Computed values

monoclinic Zr<sub>5</sub>TaAl<sub>3</sub>C<sub>3</sub> (Cm, No. 8)
functional: HSE03
cell volume V (Z = 2): 399.3 Å³
volume per atom: 16.64 Å³

tetragonal Mg<sub>2</sub>NbPd<sub>3</sub> (P4/mmm, No. 123)
functional: DFT (r2SCAN)
cell volume V: 94.41 Å³
number of formula units Z: 1
volume per atom: 15.74 Å³

cubic Ba<sub>3</sub>CaNi (Pm-3m, No. 221)
functional: DFT (r2SCAN)
cell volume V: 239.1 Å³
number of atoms in the cell: 5

triclinic CuAgN<sub>2</sub>C<sub>2</sub>O<sub>2</sub> (P-1, No. 2)
functional: rev-vdW-DF2
cell volume V: 116.9 Å³
number of atoms in the cell: 8

NiAs-type MnSe (P6<sub>3</sub>/mmc, No. 194)
functional: DFT (PBEsol)
cell volume V (4 atoms): 70.58 Å³
volume per atom: 17.65 Å³

cubic Na<sub>2</sub>PdCl<sub>6</sub> (Fm-3m, No. 225)
functional: r2SCAN+rVV10
cell volume V (Z = 4): 841.3 Å³

orthorhombic Fe<sub>3</sub>O<sub>2</sub>Br<sub>5</sub> (Pmn2<sub>1</sub>, No. 31)
functional: r2SCAN+U+rVV10
cell volume V: 507.6 Å³
number of formula units Z: 2

rhombohedral SrBi<sub>2</sub>O<sub>4</sub> (R-3m, No. 166)
functional: rev-vdW-DF2
cell volume V (hexagonal axes, Z = 3): 409.9 Å³

CaAuZn3 (I4mm)
functional: SOGGA11
cell volume V (Z = 2): 209.3 Å³

tetragonal BaCaTiO<sub>4</sub> (I4mm, No. 107)
functional: MACE-MPA-0 (machine-learned potential)
cell volume V (14 atoms): 200.9 Å³

cubic MgHf<sub>3</sub>N<sub>4</sub> (Pm-3m, No. 221)
functional: vdW-DF-cx
cell volume V (8 atoms): 90.47 Å³

Al$_{2}$GaInSb$_{4}$ (Pmm2, no. 25)
functional: PET-OMAD-S (machine-learned potential)
cell volume V: 241.7 Å³
number of formula units Z: 1